hexagonal Na1 Nb1 Se2 (P63/mmc); G0W0@r2SCAN, with spin-orbit coupling where it matters, at 300 K; n-type DOS effective mass m_d* at the G₀W₀ level: 2.18 m₀
monoclinic Ag2 Hg1 S2 Sn1 Te2 (C2); G0W0@r2SCAN, with spin-orbit coupling where it matters, at 300 K; n-type DOS effective mass m_d* at the G₀W₀ level: 0.07 m₀